PET-OMAD-S (machine-learned potential) predicts that trigonal Fe3Ti2Si (P-3m1, trigonal) (remark: doubtful: differences from other cells or methods may come from unequal k-meshes, smearings or other settings) has an entropy at 298.15 K of 129.48 J/(mol K).